Q: What does evGW0 from r²SCAN give for P$_{3}$NO$_{9}$ (space group Cc, monoclinic)?
A: The minimum vertical QP gap in eigenvalue-only self-consistent GW with fixed W (evGW0) is 6.55 eV.

Q: What does evGW0 from r²SCAN give for Ca$_{2}$Ga$_{2}$Se$_{2}$S$_{3}$ (space group P$\bar{3}$m1, trigonal)?
A: The minimum vertical QP gap in eigenvalue-only self-consistent GW with fixed W (evGW0) is 2.73 eV.

Q: What does evGW0 from r²SCAN give for wurtzite AlN?
A: The minimum vertical QP gap in eigenvalue-only self-consistent GW with fixed W (evGW0) is 6.60 eV.
Experimentally, it has a band gap of 6.0 eV (wurtzite, 300 K).